When indium vanadate-V is calculated with PET-OMAD-S (machine-learned potential), the volume of the unit cell is 131.5 Å³ and the number of formula units Z is 2.

When In3Ti4Zr2 (space group C2/m) is calculated with r2SCAN, the cell volume is 362.5 Å³ and the number of formula units Z is 2.

When beta-dichromium nitride (space group P-31m) is calculated with MACE-MPA-0 (machine-learned potential), the unit cell volume is 84.12 Å³ and the number of formula units Z is 3.

We ran PBEsol on Zn8S7Se (space group P3m1) and found that its unit-cell volume is 313.6 Å³ and its number of formula units Z is 1.

When manganese aluminum (MnAl) (space group Pm-3m) is calculated with LDA, the volume of the conventional unit cell (Z = 1) is 24.02 Å³.

When In3GaSe3S (space group Cm) is calculated with SevenNet-0+D3(BJ) (machine-learned potential), the volume of the conventional unit cell is 439.9 Å³, the number of formula units Z is 2 and the volume per atom is 27.49 Å³.

When Nd2FeOs3B4 (space group C2) is calculated with PBE, the cell volume V (20 atoms) is 293.6 Å³.

When In4Si3GeO14 (space group R-3m) is calculated with r2SCAN, the unit cell volume (hexagonal axes) is 647.9 Å³ and the number of formula units Z is 3.

When Sn3RbTe4 (space group Cmmm) is calculated with r2SCAN+rVV10, the cell volume V is 538.9 Å³ and the number of formula units Z is 2.

When MgNi2F6 (space group P42/mnm) is calculated with r2SCAN, the unit-cell volume is 197.8 Å³, the number of atoms in the cell is 18 and the volume per atom is 10.99 Å³.

We ran SevenNet-l3i5 (machine-learned potential) on AlCu2ScO4 (space group P-3m1) and found that its unit cell volume (Z = 1) is 92.98 Å³.

We ran r2SCAN on Ga2B3P5O20 (space group C2) and found that its volume of the conventional unit cell is 726.6 Å³, its number of atoms in the cell is 60 and its volume per atom is 12.11 Å³.

When strontium orthostannate (Sr2SnO4) (space group Pbam) is calculated with PBEsol+D3, the unit cell volume (Z = 2) is 205.4 Å³ and the volume per atom is 14.67 Å³.

We ran PBEsol on In2RbCsAs2O (space group Cm) and found that its conventional cell volume is 395.1 Å³ and its number of atoms in the cell is 14.

We ran r2SCAN+rVV10 on Ti2SiS5 (space group P-1) and found that its unit cell volume (16 atoms) is 299.7 Å³.

We ran PBEsol on TiAsSe (space group C2/m) (remark: doubtful: it relaxed to a cell whose proportions differ from the given one's by over 8%) and found that its volume of the conventional unit cell is 208.6 Å³, its number of atoms in the cell is 12 and its volume per atom is 17.38 Å³.